We ran PBE on rock-salt TiN (space group Fm-3m) (-2.4% uniaxial strain along [110]) and found that its density of states within about 0.2 eV of the Fermi level is 0.424 states/eV per atom, its mean Fermi velocity is 6.931 10⁵ m/s, its Drude plasma energy (mean over directions) is 7.691 eV, its resistivity times mean free path, ρλ (mean over directions) is 6.033 10⁻¹⁶ Ω m², its energy relative to the unstrained cell is 7.863 meV/atom and its uniaxial stress, positive in tension is -11.11 GPa. Measurements on unstrained TiN (Fm-3m) find a plasma energy of 7 eV.

We ran BLYP on CaGa (space group Cmcm) (using the CaSi cell parameters) and found that its density of states within about 0.2 eV of the Fermi level is 0.773 states/eV per atom and its mean Fermi velocity is 3.503 10⁵ m/s.

When InCu2Sb (space group P-6m2) is calculated with PBE, the density of states within about 0.2 eV of the Fermi level is 0.316 states/eV per atom and the mean Fermi velocity is 9.732 10⁵ m/s.

We ran RPBE on TaB (space group Cmcm) and found that its density of states within about 0.2 eV of the Fermi level is 0.215 states/eV per atom and its mean Fermi velocity is 6.386 10⁵ m/s.

When CsCl-type LiAg (space group Pm-3m) is calculated with WC, the density of states within about 0.2 eV of the Fermi level is 0.287 states/eV per atom.

When RbSe2 (space group I4/mmm) is calculated with PBE+D3, the density of states within about 0.2 eV of the Fermi level is 1.224 states/eV per atom and the mean Fermi velocity is 2.306 10⁵ m/s.

We ran PBE on Ti2CN (space group P4/mmm) and found that its density of states within about 0.2 eV of the Fermi level is 0.322 states/eV per atom and its mean Fermi velocity is 5.906 10⁵ m/s.

When ZrNbN2 (space group P-6m2) (using the TiNbN2 cell parameters) is calculated with PBEsol, the density of states within about 0.2 eV of the Fermi level is 0.340 states/eV per atom and the mean Fermi velocity is 4.807 10⁵ m/s.